Calculated properties

Q: What does r2SCAN give for ScBe3AlC3 in R3m?
A: The magnetic moment per atom is 0.00 μ_B/atom.

Q: What does r2SCAN give for 1T-zirconium(IV) sulfide?
A: The magnetic moment per atom is 0.00 μ_B/atom.

Q: What does PBE give for RhZn in Pm-3m, #221?
A: The magnetic moment per atom is 0.00 μ_B/atom.

Task: estimate the PBEsol result for TaCoNiAl in P4mm (on the lattice of TaRuNiAl).
Answer: magnetic moment per atom 0.17 μ_B/atom

Q: What does r2SCAN give for CaPr3Ga2 in P-3m1, #164 (remark: 4f moments left out; the magnetic order is undecided)?
A: The magnetic moment per atom is 0.12 μ_B/atom.

Task: estimate the r2SCAN result for NaLiMg2F6 in Pmc21, #26.
Answer: magnetic moment per atom 0.00 μ_B/atom

Q: What does r2SCAN give for baddeleyite-type lutetium oxyfluoride?
A: The magnetic moment per atom is 0.00 μ_B/atom.

Q: What does r²SCAN+U give for LaAcNiGaO6 in Cm, #8?
A: The magnetic moment per atom is 0.10 μ_B/atom.